DFT results

scandium titanium carbide ScTi3C4 (space group Pm-3m, No. 221), (211) face | DFT (r2SCAN) | vacuum work function: 2.52 eV
barium zinc hydride Ba2ZnH6 (space group P-3m1, No. 164), -1.2% biaxial strain in the (0001) plane | DFT (PBEsol) | lowest zone-centre optic mode frequency (negative when imaginary): 100.4 cm-1 | mean electronic dielectric constant ε∞: 6.345 | orientationally averaged refractive index in the long-wavelength limit: 2.519 | optical birefringence (extraordinary minus ordinary): -0.077
zirconium niobium tin carbide Zr3NbSn2C2 (space group P3m1, No. 156) | DFT (r2SCAN) | mean interband ε″ (800–2500 nm): 27
CaNi2Si2 (space group I4/mmm) | DFT (r2SCAN) | volume per atom: 15.1 Å³ per atom
intermetallic RhZn7 (space group Fm-3m, No. 225) | DFT (r2SCAN) | intraband plasma frequency: 6.39 eV | √⟨v_F²⟩: 8.21 ×10⁵ m/s | electrical resistivity times electron MFP: 10.6 ×10⁻¹⁶ Ω m²
Rb3K2OsO6 (space group C2/m) | DFT (r2SCAN) | ΔHf: -1.51 eV per atom
lanthanum nickel platinum phosphide La2NiPt3P4 (space group P-4m2, No. 115) | DFT (r2SCAN) | Fermi-level density of states g(EF) in the presence of SOC: 0.32 per eV per atom | cohesive energy Ec including the spin-orbit interaction: 5.23 eV per atom
V12AuSi3 (space group Pmmm) | DFT (r2SCAN) | calculated energy band gap: 0.00 eV
strontium tin carbide SrSnC (space group P2_1/m, No. 11) | DFT (r2SCAN) | net spin moment: 0.00 μB/atom
NbO(AsO4) (space group P4/n, No. 85), Pr_Nb defect | r²SCAN with HSE06 band edges | zero-phonon line for electron capture in charge state -1: 2.87 eV | E_rel (e⁻ capture at q = -1): 1.39 eV | mean phonon energy of the q → q − 1 electron-capture transition with q = -1: 71 meV | lower bound on the Huang–Rhys factor S for electron capture in charge state -1: 19.4 | classical activation energy for non-radiative electron capture by a centre of charge -1: 0.40 eV | Eem (radiative e⁻ capture, initial charge -1): 1.48 eV
copper palladium chloride CuPd2Cl6 (space group C2/c, No. 15) | r²SCAN+U+rVV10 | copper 3d occupation number per atom: 9.4 | occupied Cu 3d band center relative to the valence band maximum: -3.65 eV | palladium 4d occupation number per atom: 8.7 | occupied Pd 4d band center relative to the valence band maximum: -1.97 eV | chlorine 3p occupation number per atom: 5.4 | occupied Cl 3p band center relative to the valence band maximum: -3.10 eV
Sr3(AsO4)2 (space group R-3m, No. 166), valence-band holes | r²SCAN with spin–orbit coupling | S (300 K, doping 1e+18 cm⁻³): 718 μV K⁻¹ | S (300 K, doping 1e+19 cm⁻³): 520 μV K⁻¹ | S (300 K, doping 1e+20 cm⁻³): 325 μV K⁻¹ | S (300 K, doping 1e+21 cm⁻³): 151 μV K⁻¹
66.7HfO2-33.3Ta2O5 glass (mol%) | r²SCAN+rVV10 (remark: a learned potential made the glass; this method failed its lab check; its conductivities tend to be low) | κAF at 600 K: 0.931 W/m-K
AlB2P2Sb (space group P3m1) | DFT (r2SCAN) | lowest zone-centre optic mode frequency (negative when imaginary): 102.2 cm-1
intermetallic Hf2Au6Ga (space group C2/m, No. 12) | DFT (r2SCAN) | hafnium 5d occupation number per atom: 3.1 | occupied Hf 5d band center relative to the Fermi level: -3.38 eV | gold 5d occupation number per atom: 9.6 | occupied Au 5d band center relative to the Fermi level: -5.35 eV | gallium 4s occupation number per atom: 1.4 | occupied Ga 4s band center relative to the Fermi level: -6.77 eV
sulfur replacing silicon at the interface of C54 TiSi2(111) on Si(001), 1.12×10¹⁴ per cm² | hybrid DFT (HSE06) (remark: a lone dopant may differ; an idealized interface; the same calculation in r2SCAN failed its lab check) | site energy w.r.t. the main interface site (substitutional, bulk-like Si): 1.81 eV | site energy when replacing a host atom in the third silicon atomic layer, with the main interface site taken as zero: 0.57 eV | relative energy when substituting for Si in the first Si atomic layer (main interface site = 0): 0.11 eV | E(X_Si, second atomic layer, C54-TiSi2) − E(main interface site): 0.00 eV | impurity energy on the silicon sublattice deep inside the C54-TiSi2 layer, measured from the main interface site: 0.60 eV